First-principles data

r2SCAN+rVV10 gives SnN$_{7}$H$_{16}$Se$_{3}$ in P-1 a tin 5s occupation number per atom of 1.3, a mean energy of the filled tin 5s states measured from the valence band edge of -7.53 eV, a tin 5p occupation number per atom of 1.9, a mean energy of the filled tin 5p states measured from the valence band edge of -3.62 eV, a nitrogen 2p occupation number per atom of 3.8 and a mean energy of the filled nitrogen 2p states measured from the valence band edge of -6.32 eV.
DFT (r2SCAN) predicts that Y2RhPd in Fm-3m has an yttrium 4d occupation number per atom of 2.0, a DOS-weighted average of E − E$_{F}$ over occupied Y 4d states of -2.53 eV, a rhodium 4d occupation number per atom of 8.4, a DOS-weighted average of E − E$_{F}$ over occupied Rh 4d states of -2.38 eV, a palladium 4d occupation number per atom of 9.3 and a DOS-weighted average of E − E$_{F}$ over occupied Pd 4d states of -3.52 eV.
r2SCAN+rVV10 gives PdHg$_{2}$Cs$_{2}$Cl$_{8}$ in C2/m a chlorine 3p occupation number per atom of 5.5 and a mean energy of the filled chlorine 3p states measured from the valence band edge of -2.30 eV.
r2SCAN+rVV10 predicts that In$_{3}$CaCs$_{3}$I$_{8}$ in R-3m has a cesium 5p occupation number per atom of 6.0, a mean energy of the filled cesium 5p states measured from the valence band edge of -8.14 eV, an indium 5s occupation number per atom of 2.0, a mean energy of the filled indium 5s states measured from the valence band edge of -2.54 eV, an indium 5p occupation number per atom of 0.9 and an iodine 5p occupation number per atom of 5.5.
r2SCAN+U predicts that CdFeTi(PO4)3 in R3c has a cadmium 4d occupation number per atom of 9.9, a mean energy of the filled cadmium 4d states measured from the valence band edge of -6.39 eV, an iron 3d occupation number per atom of 5.6, a mean energy of the filled iron 3d states measured from the valence band edge of -5.59 eV, a titanium 3d occupation number per atom of 1.9 and a mean energy of the filled titanium 3d states measured from the valence band edge of -4.13 eV.
r2SCAN+rVV10 predicts that Eu$_{2}$CaAsCl$_{3}$ in P4/mmm has a europium 5d occupation number per atom of 1.2, a DOS-weighted average of E − E$_{F}$ over occupied Eu 5d states of -4.50 eV, a europium 4f occupation number per atom of 6.9, a DOS-weighted average of E − E$_{F}$ over occupied Eu 4f states of -0.34 eV, an arsenic 4s occupation number per atom of 1.5 and a DOS-weighted average of E − E$_{F}$ over occupied As 4s states of -10.64 eV.
DFT (r2SCAN) predicts that RhY$_{4}$ in Pm has an yttrium 4d occupation number per atom of 2.0, a DOS-weighted average of E − E$_{F}$ over occupied Y 4d states of -1.36 eV, a rhodium 4d occupation number per atom of 8.4 and a DOS-weighted average of E − E$_{F}$ over occupied Rh 4d states of -2.77 eV.
DFT (r2SCAN) predicts that Sn$_{3}$Pt$_{2}$NiSc$_{3}$ in P-62m has a tin 5s occupation number per atom of 1.4, a DOS-weighted average of E − E$_{F}$ over occupied Sn 5s states of -8.28 eV, a tin 5p occupation number per atom of 3.0 and a DOS-weighted average of E − E$_{F}$ over occupied Sn 5p states of -3.63 eV.
DFT (r2SCAN) predicts that Pd$_{2}$CoFe in Cm has an iron 3d occupation number per atom of 6.5, a DOS-weighted average of E − E$_{F}$ over occupied Fe 3d states of -3.50 eV, a cobalt 3d occupation number per atom of 7.7, a DOS-weighted average of E − E$_{F}$ over occupied Co 3d states of -2.77 eV, a palladium 4d occupation number per atom of 9.3 and a DOS-weighted average of E − E$_{F}$ over occupied Pd 4d states of -3.33 eV.
DFT (r2SCAN) gives CuLaSi in P-6m2 a lanthanum 5d occupation number per atom of 2.1, a DOS-weighted average of E − E$_{F}$ over occupied La 5d states of -2.40 eV, a lanthanum 4f occupation number per atom of 0.2, a DOS-weighted average of E − E$_{F}$ over occupied La 4f states of -1.68 eV, a copper 3d occupation number per atom of 9.7 and a DOS-weighted average of E − E$_{F}$ over occupied Cu 3d states of -3.41 eV.
DFT (r2SCAN) gives BiInAu$_{4}$ in F-43m a bismuth 6s occupation number per atom of 1.9, a DOS-weighted average of E − E$_{F}$ over occupied Bi 6s states of -10.69 eV, a bismuth 6p occupation number per atom of 3.1 and a DOS-weighted average of E − E$_{F}$ over occupied Bi 6p states of -3.24 eV.
r2SCAN+rVV10 gives NaRb$_{2}$SbCl$_{6}$ in P2$_{1}$/c a rubidium 4p occupation number per atom of 6.0, a mean energy of the filled rubidium 4p states measured from the valence band edge of -9.44 eV, an antimony 5s occupation number per atom of 2.0, a mean energy of the filled antimony 5s states measured from the valence band edge of -6.91 eV, an antimony 5p occupation number per atom of 1.9 and a chlorine 3p occupation number per atom of 5.6.
r2SCAN+rVV10 gives C$_{9}$H$_{13}$NO$_{10}$ in P-1 a carbon 2p occupation number per atom of 2.4, a mean energy of the filled carbon 2p states measured from the valence band edge of -5.20 eV, a hydrogen 1s occupation number per atom of 0.5, a mean energy of the filled hydrogen 1s states measured from the valence band edge of -6.56 eV, an oxygen 2p occupation number per atom of 4.7 and a mean energy of the filled oxygen 2p states measured from the valence band edge of -3.63 eV.
r2SCAN+rVV10 gives SbAt$_{3}$Br$_{2}$Cl$_{6}$ in P-1 an antimony 5s occupation number per atom of 1.3, a mean energy of the filled antimony 5s states measured from the valence band edge of -11.47 eV, an antimony 5p occupation number per atom of 2.2, an astatine 6p occupation number per atom of 4.6, a mean energy of the filled astatine 6p states measured from the valence band edge of -2.14 eV and a bromine 4p occupation number per atom of 5.2.
r2SCAN+rVV10 gives K2NaInCl6 in P21/c a potassium 3p occupation number per atom of 6.0, a mean energy of the filled potassium 3p states measured from the valence band edge of -10.84 eV, an indium 5s occupation number per atom of 0.8, a mean energy of the filled indium 5s states measured from the valence band edge of -5.66 eV, an indium 5p occupation number per atom of 1.4 and a chlorine 3p occupation number per atom of 5.6.
r2SCAN+rVV10 predicts that C16H9ClF3N3O2 in Pc has a nitrogen 2p occupation number per atom of 3.4, a mean energy of the filled nitrogen 2p states measured from the valence band edge of -4.63 eV, a chlorine 3p occupation number per atom of 5.1, a mean energy of the filled chlorine 3p states measured from the valence band edge of -2.82 eV, a fluorine 2p occupation number per atom of 5.2 and a mean energy of the filled fluorine 2p states measured from the valence band edge of -5.88 eV.
DFT (r2SCAN) gives Na6SeO6 in R-3 a selenium 4p occupation number per atom of 1.5, a mean energy of the filled selenium 4p states measured from the valence band edge of -5.35 eV, an oxygen 2p occupation number per atom of 5.1 and a mean energy of the filled oxygen 2p states measured from the valence band edge of -1.63 eV.
DFT (r2SCAN) predicts that RuNi$_{2}$La$_{4}$ in I-42d has a lanthanum 5d occupation number per atom of 2.2, a DOS-weighted average of E − E$_{F}$ over occupied La 5d states of -1.97 eV, a lanthanum 4f occupation number per atom of 0.2, a DOS-weighted average of E − E$_{F}$ over occupied La 4f states of -1.62 eV, a nickel 3d occupation number per atom of 8.9 and a DOS-weighted average of E − E$_{F}$ over occupied Ni 3d states of -1.85 eV.
DFT (r2SCAN) predicts that SrY2Si3O10 in P-1 has an yttrium 4d occupation number per atom of 1.1, a mean energy of the filled yttrium 4d states measured from the valence band edge of -2.71 eV, a silicon 3p occupation number per atom of 0.9, a mean energy of the filled silicon 3p states measured from the valence band edge of -3.92 eV, an oxygen 2p occupation number per atom of 5.1 and a mean energy of the filled oxygen 2p states measured from the valence band edge of -2.24 eV.
DFT (r2SCAN) gives Sn$_{6}$Ti$_{6}$Hf in P6/mmm a hafnium 5d occupation number per atom of 3.1, a DOS-weighted average of E − E$_{F}$ over occupied Hf 5d states of -1.80 eV, a titanium 3d occupation number per atom of 3.0, a DOS-weighted average of E − E$_{F}$ over occupied Ti 3d states of -1.55 eV, a tin 5s occupation number per atom of 1.4 and a DOS-weighted average of E − E$_{F}$ over occupied Sn 5s states of -7.57 eV.
DFT (r2SCAN) gives Pt$_{4}$LaB in P6/mmm a boron 2p occupation number per atom of 2.5 and a DOS-weighted average of E − E$_{F}$ over occupied B 2p states of -5.29 eV.
DFT (r2SCAN) predicts that Pd$_{5}$MgCa$_{4}$ in P4/mmm has a palladium 4d occupation number per atom of 9.7 and a DOS-weighted average of E − E$_{F}$ over occupied Pd 4d states of -2.75 eV.
DFT (r2SCAN) gives Rb4KCd3F12 in Im-3m a rubidium 4p occupation number per atom of 6.0, a DOS-weighted average of E − E$_{F}$ over occupied Rb 4p states of -8.10 eV, a potassium 3p occupation number per atom of 5.9, a DOS-weighted average of E − E$_{F}$ over occupied K 3p states of -9.61 eV, a cadmium 4d occupation number per atom of 9.8 and a DOS-weighted average of E − E$_{F}$ over occupied Cd 4d states of -5.41 eV.
DFT (r2SCAN) predicts that zinc blödite (Na$_{2}$Zn(SO$_{4}$)$_{2}$·4H$_{2}$O) has an oxygen 2p occupation number per atom of 5.0 and a mean energy of the filled oxygen 2p states measured from the valence band edge of -3.05 eV.